Formula & Space group & Method & Remark & Result \\
\hline
Cd$_2$AlNO$_2$ & Cmc2$_1$ & r2SCAN+D3(BJ) & - & volume of the unit cell (Z = 4) 328.5 Å³ \\
BaPdCuAl & R3m & GGA-PBEsol & - & unit cell volume (hexagonal axes) 278.1 Å³; number of formula units Z 3; volume per atom 23.18 Å³ \\
SnPb$_5$O$_8$ & P-1 & r2SCAN+rVV10 & - & conventional cell volume 247.7 Å³; number of atoms in the cell 14 \\
ScInAl$_2$N$_4$ & P2/m & MACE-MPA-0+D3(BJ) (machine-learned potential) & - & volume of the unit cell (8 atoms) 80.84 Å³; volume per atom 10.10 Å³ \\
Fe2SeTe & P-6m2 & revPBE & doubtful & unit cell volume 72.45 Å³; number of atoms in the cell 4 \\
HgCl2 & Pnma & rev-vdW-DF2 & - & volume of the unit cell (12 atoms) 329.4 Å³; volume per atom 27.45 Å³ \\
ZrSSe & Pmn2$_1$ & r2SCAN+rVV10 & - & unit cell volume (Z = 4) 296.1 Å³ \\
Hf7Se12S2 & P-3 & r2SCAN+rVV10 & - & unit cell volume 514.9 Å³; number of atoms in the cell 21 \\